With PBEsol+DMFT at 600 K with a fixed double counting, paramagnetic, we obtain for intermetallic Ti2Mn (I4/mmm, tetragonal) (double counting: fixed, bands: pbesol, kelvin: 600) an energy gap from paramagnetic DMFT of 0.0 eV, a DMFT quasiparticle mass enhancement m*/m_b of 1.22, a Sommerfeld constant per formula unit calculated within DMFT of 13.3 mJ/(mol K²), a largest screened local moment along one axis from paramagnetic DMFT of 0.23 μ_B and a maximum instantaneous local moment along a single axis (DMFT) of 1.83 μ_B.

Calculations on intermetallic Fe2MnAl (I4/mmm, tetragonal) with PBEsol+DMFT at 600 K with a fixed double counting, paramagnetic yield an energy gap from paramagnetic DMFT of 0.0 eV, a maximum instantaneous local moment along a single axis (DMFT) of 3.08 μ_B and a long-time local moment from DMFT of 2.68 μ_B.

With PBEsol+DMFT at 600 K with a fixed double counting, paramagnetic, we obtain for Cr3AlC2 MAX phase (P6_3/mmc, hexagonal) (double counting: fixed, bands: pbesol, kelvin: 600) an energy gap from paramagnetic DMFT of 0.0 eV, a DMFT quasiparticle mass enhancement m*/m_b of 1.56, a Sommerfeld constant per formula unit calculated within DMFT of 23.1 mJ/(mol K²), a largest screened local moment along one axis from paramagnetic DMFT of 0.56 μ_B and a maximum instantaneous local moment along a single axis (DMFT) of 1.986 μ_B.

Calculations on intermetallic Ca4Y2Mn3Al9 (C2/m, monoclinic) with PBEsol+DMFT at 600 K with a fixed double counting, paramagnetic yield an energy gap from paramagnetic DMFT of 0.0 eV, a maximum instantaneous local moment along a single axis (DMFT) of 3.55 μ_B and a largest screened local moment along one axis from paramagnetic DMFT of 3.39 μ_B.